Computed values

crystal & symmetry & method & remark & result \\
\hline
As2LaSb4Y5 & P1 & PET-OMAD-S (machine-learned potential) & - & cell volume V 333.9 Å³; number of formula units Z 1 \\
Ca3In2Mg & P4/mmm & r2SCAN & - & cell volume (6 atoms) 175.1 Å³; volume per atom 29.18 Å³ \\
B4LuOs & Pbam & r2SCAN & - & unit cell volume (24 atoms) 237.1 Å³; volume per atom 9.880 Å³ \\
Na2PdO2 & Immm & PBE & - & unit-cell volume 134.4 Å³; number of formula units Z 2 \\
CsNpO6W & Imma & r2SCAN+U & - & unit-cell volume 628.6 Å³; number of formula units Z 4 \\
Ni3Sc & Pm-3m & PET-OMat-S (machine-learned potential) & - & cell volume V 50.71 Å³; number of formula units Z 1 \\
CMo & P2_1/m & r2SCAN-L & - & volume of the unit cell (4 atoms) 45.30 Å³; volume per atom 11.32 Å³ \\
NbIr & P2/m & PET-OMat-S (machine-learned potential) & - & cell volume 97.59 Å³; number of formula units Z 3; volume per atom 16.27 Å³ \\
Mg2HgZnS4 & Cm & LDA & - & unit cell volume 347.0 Å³; number of atoms in the cell 16 \\
Y2NiZnSi2 & Pmm2 & r2SCAN & - & volume of the unit cell 113.7 Å³; number of atoms in the cell 6 \\
AlAsBSb & P3m1 & PET-OMat-S (machine-learned potential) & - & volume of the conventional unit cell 82.76 Å³; number of formula units Z 1; volume per atom 20.69 Å³ \\
C7H9NO2S & P1 & r2SCAN+D3(BJ) & - & cell volume (Z = 2) 377.5 Å³ \\
CsI3Yb & Pnma & MACE-MPA-0 (machine-learned potential) & - & unit cell volume (Z = 4) 936.0 Å³ \\
Cr3Fe2MgO8 & Cm & PBE+U & - & unit cell volume 309.4 Å³; number of formula units Z 2 \\
H6NiO6Ra2 & P2_1/c & r2SCAN+U & - & volume of the unit cell (Z = 2) 326.1 Å³ \\
AgAu3Cr2Pd2 & Fmmm & MACE-MPA-0 (machine-learned potential) & - & unit cell volume 533.9 Å³; number of atoms in the cell 32 \\
rock-salt SnTe & Fm-3m & PBE+SOC & - & volume of the conventional unit cell 267.0 Å³; number of formula units Z 4 \\
AlN7Sc6 & Immm & HSE12s & - & volume of the conventional unit cell (28 atoms) 303.5 Å³ \\
CrTaO4 & Pmn21 & PBEsol & - & unit-cell volume (12 atoms) 141.5 Å³ \\
FeNbSi & Pnma & PBE & - & unit cell volume (12 atoms) 162.4 Å³; volume per atom 13.53 Å³ \\
In2Ge2O7 & Fd-3m & r2SCAN & - & volume of the unit cell (Z = 8) 928.2 Å³ \\
Hg4Mg2S5Se & P1 & PET-MAD-S 1.6 (machine-learned potential) & - & unit cell volume (Z = 1) 306.4 Å³ \\
In4GaP3Sb2 & R3m & r2SCAN & - & unit cell volume (hexagonal axes, 30 atoms) 847.8 Å³; volume per atom 28.26 Å³ \\
BNH & Cm & r2SCAN+D4 & - & volume of the unit cell 107.9 Å³; number of formula units Z 4; volume per atom 8.990 Å³ \\
Pb2Se3Sn & P-3m1 & PBEsol & - & volume of the conventional unit cell (Z = 1) 166.3 Å³ \\
NbS2Se4W2 & P3m1 & r2SCAN+D3(BJ) & - & unit cell volume (Z = 1) 185.7 Å³ \\
magnesite (CMgO3) & - & PBEsol & - & unit-cell volume (hexagonal axes, Z = 6) 278.5 Å³ \\
AgMo & Cmme & PET-MAD-S 1.6 (machine-learned potential) & - & cell volume V (Z = 4) 132.5 Å³; volume per atom 16.56 Å³ \\
AuCa4Rh & C2/c & r2SCAN & - & unit cell volume 679.2 Å³; number of formula units Z 4 \\
La3LuO9Y2 & P3m1 & MACE-MPA-0+D3(BJ) (machine-learned potential) & - & cell volume V 219.8 Å³; number of formula units Z 1; volume per atom 14.65 Å³ \\
BCeIr3 & Pm-3m & PBEsol & doubtful & cell volume V (5 atoms) 75.22 Å³ \\
BaMgO2 & P3_121 & mBEEF & - & volume of the unit cell 203.9 Å³; number of atoms in the cell 12 \\